Simulation summary

Q: What does r²SCAN+rVV10 with HSE06 band edges give for As vacancy in CuPt-ordered In2AsP (R3m) (in the growth that favours it most)?
A: The formation energy E_f of the defect with charge +3 for a Fermi level at the top of the valence band is 1.76 eV, the formation energy E_f of the defect with charge +2 for a Fermi level at the top of the valence band is 2.03 eV, the formation energy E_f of the defect with charge +1 for a Fermi level at the top of the valence band is 1.48 eV, the formation energy E_f of the defect with charge 0 for a Fermi level at the top of the valence band is 2.06 eV, the formation energy E_f of the defect with charge -1 for a Fermi level at the top of the valence band is 2.68 eV and the formation energy E_f of the defect with charge -2 for a Fermi level at the top of the valence band is 4.05 eV.

Q: What does r²SCAN+U give for Mn3O2F6 (Pc, #7)?
A: The magnetic moment is 1.0 Bohr magnetons per atom.